formula  space group  system  theory  DOS within ~0.2 eV of E_F [states/eV per atom]  strain energy per atom [meV atom⁻¹]  mean in-plane stress (negative in compression) [GPa]
Au5Al  P4/mmm  (001) in-plane biaxial strain of +0.8%  MS0  0.281  0.811  0.767